Calculated properties

tetragonal Cu2BeGeSe4 in I-42m, No. 121
functional: DFT (r2SCAN)
permittivity at 633 nm (ε1): 8.0
permittivity at 633 nm (ε2): 3.6

orthorhombic RbTlGeCl5Br in Imm2, No. 44
functional: MVS
calculated smallest direct gap: 2.508 eV

orthorhombic Y4Zn5Si6 (yttrium zinc silicide) in Cmc2_1, No. 36
functional: DFT (r2SCAN)
nearest neighbours (Si–Si): 2.37 Å
nearest neighbours (Zn–Si): 2.43 Å
nearest neighbours (Y–Si): 2.87 Å

trigonal Al3P2As in P3m1, No. 156, under 2 GPa pressure
functional: PET-OMat-S (machine-learned potential)
mean lattice thermal conductivity at 300 K: 47.27 W/(m K)
lattice thermal conductivity across the c axis at 300 K: 54.09 W/(m K)
lattice thermal conductivity along the c axis at 300 K: 33.63 W/(m K)
mean lattice thermal conductivity at 300 K with a single isotope of each element: 47.27 W/(m K)

orthorhombic Ca2TiO4 (calcium titanium oxide) in Fddd, No. 70, neutral calcium vacancy defect, 28 atoms per supercell
functional: DD-PBE0
net spin moment of the cell: 2 μB

orthorhombic Ta-Fe-Ni-Rh compound TaFeNiRh in Pmmm, No. 47
functional: DFT (r2SCAN)
calculated band gap: 0.00 eV

trigonal Sn2SiSSe5 in P3m1, No. 156, with the lattice vectors of Sn2GeSSe5
functional: rVV10
elastic constant C44: 10.08 GPa
Poisson's ratio (Hill average): 0.303

rhombohedral Rb3PaPu3Se8 (rubidium protactinium plutonium selenide) in R-3m, No. 166
functional: r²SCAN+rVV10
energy above hull: 3 meV/atom
cohesive energy: 4.59 eV/atom
density: 6.10 g/cm³
formation energy with spin-orbit coupling: -1.771 eV/atom